[DFT-HSE06] InPO4 (space group I-4): unit-cell volume (Z = 2) = 217.2 Å³, volume per atom = 18.10 Å³
[LAK] PbSn3Se4 (space group Cmmm): unit-cell volume (Z = 2) = 478.5 Å³
[r2SCAN+rVV10] Cs5H3Br2 (space group C2/m): volume of the conventional unit cell (20 atoms) = 754.2 Å³, volume per atom = 37.71 Å³
[DFT-PBE] La2MgFeO6 (space group I4/m): unit cell volume = 234.0 Å³, number of atoms in the cell = 20
[DFT-HSE06] SrMg2As2 (space group P-3m1): volume of the conventional unit cell = 125.2 Å³, number of atoms in the cell = 5
[r2SCAN+rVV10] Ba4Au2Bi5 (space group P2/m): unit cell volume = 388.4 Å³, number of atoms in the cell = 11
[r2SCAN+rVV10] Tl2PbHfSe4 (space group C2/c): volume of the conventional unit cell (32 atoms) = 894.7 Å³
[DFT-r2SCAN] YNiAl4Ge2 (space group R-3m): unit cell volume (hexagonal axes, Z = 3) = 442.6 Å³